Simulation summary

According to PBEsol, the Pd-Al compound Pd$_2$Al (Fm-3m, cubic) has a theoretical density of 8.40 g/cm3, a signed distance to the hull of all other phases (positive above) of 192 meV/atom and a D(E$_F$) of 0.19 per eV per atom. When Pd2Al (Pnma) is measured, the density is 9.339 g/cm³ (X-ray).